Calculated properties

Q: What does r2SCAN+rVV10 give for Hf2AsSe2 (R-3m)?
A: The free-carrier plasma energy without interband screening is 3.72 eV, the minimum Drude plasma frequency over polarization directions is 1.24 eV, the first (lowest) plasmon energy is 19.43 eV, the onset of interband transitions is 0.81 eV, the negative of the ratio of the real to the imaginary part of the permittivity at 633 nm is 0.06 and the solar-weighted absorptance of an optically thick sample is 59 %.

Task: estimate the r²SCAN result for ScGa2Sn (P4/mmm).
Answer: free-carrier plasma energy without interband screening 7.30 eV, minimum Drude plasma frequency over polarization directions 7.24 eV, first (lowest) plasmon energy 14.30 eV, negative of the ratio of the real to the imaginary part of the permittivity at 633 nm 0.50, solar-weighted absorptance of an optically thick sample 27 % and visible light transmittance of a 10 nm film 16 %